Computed values

DFT-HSE06 run on orthorhombic barium aluminum sulfide BaAl4S7 (space group Pmn21), (110) face, Al termination above S, from the bulk band edges finished: surface ionization energy = 7.30 eV